Computed values

Crystal, Space group, Functional, E_VBM − E_VBM(opposite spin) [eV], Opposite-spin conduction band edge above the CBM [eV]
Li3Y2USe6, C2/m, r²SCAN, 1.87, 0.19